According to r2SCAN+rVV10, Au3Ge2Bi2 (space group C2/m) has an energy above the ground-state hull of 123 meV atom⁻¹, a cohesive energy of 3.40 eV per atom, a DOS(EF) of 0.37 per eV per atom, an unenhanced Sommerfeld coefficient γ of 6.09 mJ/(mol K²), a density of 11.29 g/cm³ and a formation energy with SOC of 0.115 eV per atom.
According to DFT-r2SCAN, Ag3Sn4 (space group C2/m) has an energy above the ground-state hull of 112 meV atom⁻¹, a cohesive energy of 2.98 eV per atom, a DOS(EF) of 0.41 per eV per atom, an unenhanced Sommerfeld coefficient γ of 6.72 mJ/(mol K²), a density of 7.86 g/cm³ and a formation energy with SOC of 0.114 eV per atom.
At the DFT-r2SCAN level, DyPtAs (space group P63/mmc) shows a CV at 50 K of 36.0 J/(mol K), a CV at 100 K of 57.6 J/(mol K), a CV at 200 K of 69.3 J/(mol K), a CV at 298 K of 72.3 J/(mol K), a CV at 600 K of 74.1 J/(mol K) and a CV at 1000 K of 74.7 J/(mol K).
According to PBEsol+DMFT, PdAu2 (space group C2/m) has a Sommerfeld coefficient γ of 1.962 mJ/(mol K²).
At the PET-MAD, harmonic, at constant volume, on a structure that the potential relaxed and DFT didn't level, Ta2MoC2 (space group P4/nmm) shows a MLIP harmonic CV(298 K) of 99.0 J/(mol K).
At the DFT-r2SCAN level, MnPt2Ag (space group P4/mmm) shows an energy above the ground-state hull of 41 meV atom⁻¹, a cohesive energy of 4.77 eV per atom, a DOS(EF) of 0.40 per eV per atom, an unenhanced Sommerfeld coefficient γ of 3.80 mJ/(mol K²), a density of 14.86 g/cm³ and a formation energy with SOC of -0.383 eV per atom.
According to PET-OMAD-S (machine-learned potential), EuGe2-type barium disilicide (BaSi2) (at 1 GPa) has a lowest zone-centre optic mode frequency (negative when imaginary) of 144.4 1/cm, a mean coefficient of linear thermal expansion at T = 300 K of 10.35 ppm/K, a CTE perpendicular to c at 300 K of 8.666 ppm/K, a linear thermal expansion coefficient parallel to the c axis at 300 K of 13.72 ppm/K, a Grüneisen parameter at 300 K of 1.086 and a heat capacity Cp at 300 K of 68.73 J/(mol K). Measurements on BaSi2 (Pnma) at ambient pressure find a linear thermal expansion coefficient of 8.4 10⁻⁶/K (300 to 1373 K) and a linear thermal expansion coefficient of 8.2 10⁻⁶/K (293 to 923 K).
At the PBEsol+DMFT level, Sn2VSSe5 (space group P3m1) shows a Sommerfeld coefficient γ of 83.961 mJ/(mol K²).